Computed values

| Crystal | Symmetry | Theory | Remark | Result |
|---|---|---|---|---|
| Mn2Al | Fmmm, no. 69 | r2SCAN | doubtful: a missing or small moment may come from starting with too little spin, or none | cell volume (12 atoms) 135.5 Å³ |
| Hf3SnO8 | Amm2, no. 38 | PET-OMAD-S (machine-learned potential) | - | cell volume V 265.5 Å³; number of formula units Z 2; volume per atom 11.06 Å³ |
| BaPt2Ga2 | P4/nmm | PBEsol | - | unit cell volume (10 atoms) 204.5 Å³; volume per atom 20.45 Å³ |
| BaPtSeO6 | P312 | r2SCAN | - | cell volume V (9 atoms) 130.1 Å³ |
| NiGaO3 | P-1, no. 2 | r2SCAN+U | - | volume of the unit cell 94.40 Å³; number of atoms in the cell 10; volume per atom 9.440 Å³ |
| In2AsSb | P3m1, no. 156 | optB88-vdW | - | unit cell volume 133.8 Å³; number of formula units Z 1 |
| B3Al4As6Sb | Imm2, no. 44 | HSE06 | - | conventional cell volume 541.7 Å³; number of atoms in the cell 28 |
| PdSi2 | Fm-3m | PBEsol | - | unit cell volume 190.3 Å³; number of formula units Z 4 |
| HfV2P | Cmcm, no. 63 | PBEsol | - | unit cell volume (Z = 4) 232.4 Å³ |
| Ge3C | P-3m1, no. 164 | GFN1-xTB (tight binding) | - | volume of the unit cell (8 atoms) 153.0 Å³ |
| GeHf2O6 | C222, no. 21 | PBE | - | unit cell volume 406.7 Å³; number of formula units Z 2; volume per atom 22.59 Å³ |
| CoC4 | Fmmm, no. 69 | r2SCAN+rVV10 | - | conventional cell volume (20 atoms) 153.8 Å³ |
| Zn2BeS3 | Imm2 | r2SCAN+rVV10 | - | unit-cell volume (Z = 2) 210.5 Å³ |
| Ta3Ni | Pm-3n | LDA | - | unit cell volume 125.4 Å³; number of atoms in the cell 8 |
| Cd4BeS4Se | R3m, no. 160 | PBEsol | - | volume of the unit cell (hexagonal axes, 30 atoms) 695.6 Å³ |
| YZrAl | P4/nmm, no. 129 | PBEsol | - | unit cell volume (Z = 2) 144.2 Å³ |
| LiMnPd2 | Fm-3m, no. 225 | r2SCAN | - | unit cell volume 225.9 Å³; number of formula units Z 4; volume per atom 14.12 Å³ |
| Au3Cu | I4/mmm | MS1 | - | unit cell volume 124.9 Å³; number of atoms in the cell 8; volume per atom 15.61 Å³ |
| Zr2AuGa | I4/mmm, no. 139 | HSE06 | - | unit-cell volume 153.2 Å³; number of formula units Z 2 |
| ordered Sc0.5Al0.25Ga0.25N | C2/m, no. 12 | HISS | - | conventional cell volume 158.6 Å³; number of atoms in the cell 16 |
| Y3Sc3In2N8 | P2/m, no. 10 | MACE-MPA-0 (machine-learned potential) | - | unit cell volume 208.6 Å³; number of atoms in the cell 16 |
| Ti6CoGa2 | P-62m, no. 189 | r2SCAN | - | cell volume V (Z = 1) 142.8 Å³; volume per atom 15.87 Å³ |
| Ca6Y2O9 | P-31m, no. 162 | r2SCAN | - | unit cell volume (Z = 1) 246.8 Å³ |
| YScO3 | P63/mmc, no. 194 | r2SCAN | - | volume of the unit cell (Z = 2) 135.1 Å³ |